Computed values

According to r2SCAN, tetragonal AlGaZnS4 in I-4, tetragonal has a C11 of 74.0 GPa, a C12 of 35.5 GPa, a C13 of 40.5 GPa, a C33 of 81.8 GPa, a C44 of 44.8 GPa and a C66 of 43.7 GPa. At the r²SCAN+rVV10 level, (Al2O3)0.818(SiO2)0.182 glass (remark: a learned potential made the glass; this method failed its lab check; its conductivities tend to be low) shows an Allen-Feldman thermal conductivity at 600 K of 1.85 W m-1 K-1.